DFT results

* Zr2Cu2Sn (space group P4/mbm): DFT-r2SCAN energy above hull 44 meV/atom, cohesive energy 4.86 eV/atom, states at Fermi level 0.41 per eV per atom, unenhanced Sommerfeld coefficient 4.90 mJ/(mol K²), density 7.87 g/cm³, formation energy with spin-orbit coupling -0.375 eV/atom
* ZrIrCoAl (space group F4̄3m), +2.4% (001) biaxial strain: PBEsol+DMFT electronic heat capacity coefficient γ 17.240 mJ/(mol K²)
* AuSn₄Se₂S (space group P2/m): r2SCAN+rVV10 energy above hull 77 meV/atom, cohesive energy 3.60 eV/atom, states at Fermi level 0.30 per eV per atom, unenhanced Sommerfeld coefficient 5.68 mJ/(mol K²), density 7.33 g/cm³, formation energy with spin-orbit coupling -0.323 eV/atom
* luzonite-type In₃GaAs₄ (space group P4̄3m): r2SCAN+rVV10 volume at 300 K 26.80 Å³/atom, density at 300 K 5.53 g/cm³, static bulk modulus 63 GPa, bulk modulus at 0 K 62 GPa, bulk modulus at 300 K 61 GPa, heat capacity at constant pressure at 300 K 189.6 J/(mol K)
* TiGaBr6 (space group R-3): PBEsol+DMFT electronic heat capacity coefficient γ 9.008 mJ/(mol K²)
* Ca₂NiZn₇ (space group P4̄m2): DFT-r2SCAN energy above hull 80 meV/atom, cohesive energy 2.13 eV/atom, states at Fermi level 0.47 per eV per atom, unenhanced Sommerfeld coefficient 11.0 mJ/(mol K²), density 5.55 g/cm³
* Y₂ZnAs₂Se (space group R3m): PET-MAD, harmonic, at constant volume, on a structure that the potential relaxed and DFT didn't harmonic heat capacity at 298 K by a learned potential 143.4 J/(mol K)
* ω-Zr (space group P6/mmm): r2SCAN with the coupling to phonons Sommerfeld coefficient γ in r2SCAN, with any correction for spin-orbit coupling 3.11 mJ/(mol K²); vs lab value: Zr (P63/mmc): Sommerfeld coefficient 2.78 mJ/(mol K²)
* hexagonal ZnSe, at a pressure of 1 GPa: PET-OMAD-S (machine-learned potential) lowest optical phonon at the zone centre (negative if imaginary) 51.99 cm⁻¹, mean linear thermal expansion coefficient at 300 K 4.840 10⁻⁶/K, thermal expansion coefficient across the c axis at 300 K 4.076 10⁻⁶/K, thermal expansion coefficient along the c axis at 300 K 6.366 10⁻⁶/K, mean Grüneisen parameter at 300 K 0.557, heat capacity at constant pressure at 300 K 47.34 J/(mol K); vs lab value: ZnSe (F-43m) at ambient pressure: linear thermal expansion coefficient 7 10⁻⁶/K (298 K, approximate value); ZnSe (cubic, F-43m) at ambient pressure: linear thermal expansion coefficient 7 10⁻⁶/K; ZnSe (sphalerite, F-43m) at ambient pressure: linear thermal expansion coefficient 7.2 10⁻⁶/K, heat capacity 49 J/(mol K); ZnSe (zincblende, F-43m) at ambient pressure: Grüneisen parameter 0 (low-temperature limit, from thermal expansion)
* Ni₃N (space group P6̄m2), constrained to the Mn₃N lattice: PBEsol+DMFT electronic heat capacity coefficient γ 23.460 mJ/(mol K²)
* Nb2Co (space group P-3m1), -2% biaxial strain in the (0001) plane: PBEsol+DMFT electronic heat capacity coefficient γ 19.170 mJ/(mol K²)
* Dy₂Co₃Ga₉ (space group Cmcm): DFT-r2SCAN energy above hull 0.0 meV/atom, states at Fermi level 0.35 per eV per atom, unenhanced Sommerfeld coefficient 11.6 mJ/(mol K²), density 8.74 g/cm³
* YScO2 (space group R-3m): DFT-r2SCAN energy above hull 68 meV/atom, cohesive energy 6.62 eV/atom, states at Fermi level 0.16 per eV per atom, unenhanced Sommerfeld coefficient 1.48 mJ/(mol K²), density 4.12 g/cm³
* Li₄(OH)₃Br (space group P2₁/m): DFT-r2SCAN static bulk modulus 21 GPa, bulk modulus at 0 K 19 GPa, bulk modulus at 300 K 17 GPa, heat capacity at constant pressure at 300 K 185 J/(mol K), specific heat at 300 K 1.17 J/(g K)
* Ta3RhGe2C (space group Fd-3m): r2SCAN, harmonic ratio of the lowest phonon gap's upper edge to its lower (1 if there is no gap) by r2SCAN 2.37, zero-point energy by r2SCAN 41.2 meV per atom, vibrational entropy at 298 K by r2SCAN 217.7 J/(mol K)
* Co₀.₇₉Nb₀.₁P₀.₁₁ glass: DFT-r2SCAN (remark: a learned potential made the glass) vibrational entropy at 300 K 3.55 k_B per atom, zero-point energy 37.7 meV/atom